Computed values

AcRu2B2 (Fddd) | DFT-r2SCAN | states at Fermi level with spin-orbit coupling 0.41 per eV per atom
Ca2MgZn3Sn4 (P-4m2) | DFT-r2SCAN | states at Fermi level with spin-orbit coupling 0.20 per eV per atom
Rh4Pt2In2B (I4/mmm) | DFT-r2SCAN | states at Fermi level with spin-orbit coupling 0.83 per eV per atom
MgAu2Zn (P4/mmm) | DFT-r2SCAN | states at Fermi level with spin-orbit coupling 0.24 per eV per atom
Ta8VGa2 (C2/m) | DFT-r2SCAN | states at Fermi level with spin-orbit coupling 0.81 per eV per atom
V5W4Zn (P4/mmm) | DFT-r2SCAN | states at Fermi level with spin-orbit coupling 0.71 per eV per atom | cohesive energy with spin-orbit coupling 5.55 eV/atom
Ca2RhIr3Ga4 (P-4m2) | DFT-r2SCAN | states at Fermi level with spin-orbit coupling 0.34 per eV per atom
ZrPd9Au2 (P4/mmm) | DFT-r2SCAN | states at Fermi level with spin-orbit coupling 0.71 per eV per atom
Pd14AgBi (P4/mmm) | DFT-r2SCAN | states at Fermi level with spin-orbit coupling 1.16 per eV per atom
La6Sb3P2Te (C2/m) | r²SCAN+rVV10 | states at Fermi level with spin-orbit coupling 0.22 per eV per atom
Sr2Ir3CuGa4 (P-4m2) | DFT-r2SCAN | states at Fermi level with spin-orbit coupling 0.45 per eV per atom
CaY2CBi (P4/mmm) | DFT-r2SCAN | states at Fermi level with spin-orbit coupling 0.42 per eV per atom
Fe3Pt (I4/mmm) | DFT-r2SCAN | states at Fermi level with spin-orbit coupling 0.54 per eV per atom | cohesive energy with spin-orbit coupling 4.89 eV/atom
TiNbTe4 (P2/m) | r²SCAN+rVV10 | states at Fermi level with spin-orbit coupling 0.58 per eV per atom
Mg3Au13 (P4mm) | DFT-r2SCAN | states at Fermi level with spin-orbit coupling 0.26 per eV per atom
TaRhZn2 (P4mm) | DFT-r2SCAN | states at Fermi level with spin-orbit coupling 0.28 per eV per atom | cohesive energy with spin-orbit coupling 4.22 eV/atom